First-principles data

Cr3ScSe4S2 [P-1]
functional: HSE06
unit cell volume: 205.5 Å³
number of formula units Z: 1

Hf3Sc3Ru4Ga2 [I4/mmm]
functional: r2SCAN
unit cell volume: 412.5 Å³
number of formula units Z: 2
volume per atom: 17.19 Å³